Simulation summary

r2SCAN+U gives MnPtO4 (P21/c) a volume of the unit cell of 119.9 Å³ and a number of atoms in the cell of 12. HSE06 predicts that orthorhombic heptachromium tricarbide has a volume of the conventional unit cell (40 atoms) of 441.2 Å³ and a volume per atom of 11.03 Å³. RPBE gives Nb2AsP (Imm2, no. 44) a unit cell volume of 138.1 Å³ and a number of formula units Z of 2. PBE gives Cs2CdHgBr6 (P-3m1) a cell volume V of 379.0 Å³, a number of formula units Z of 1 and a volume per atom of 37.90 Å³. r2SCAN+U+rVV10 predicts that Rb2NaTiCl6 (C2/m, no. 12) has a cell volume V (Z = 2) of 548.8 Å³. PBE gives zincblende indium antimonide a unit-cell volume of 295.5 Å³ and a number of formula units Z of 4. PET-OMat-S (machine-learned potential) predicts that FeBiI (Pmn21, no. 31) has a cell volume V (6 atoms) of 147.4 Å³ and a volume per atom of 24.57 Å³. r2SCAN gives HfZr3In4N8 (I4mm, no. 107) a volume of the unit cell of 395.2 Å³ and a number of formula units Z of 2. r2SCAN+rVV10 predicts that K3Ce2PaSe6 (C2/m, no. 12) has a unit cell volume (Z = 2) of 736.6 Å³ and a volume per atom of 30.69 Å³. PET-OMat-S (machine-learned potential) gives Au2SnSb2 (R-3m, no. 166) a volume of the conventional unit cell (hexagonal axes, Z = 3) of 369.7 Å³. r2SCAN predicts that Sc3As2Te (I4/mmm, no. 139) has a volume of the conventional unit cell (12 atoms) of 265.7 Å³. r2SCAN gives BeGaReO6 (P21, no. 4) a unit cell volume (Z = 2) of 248.2 Å³ and a volume per atom of 13.79 Å³.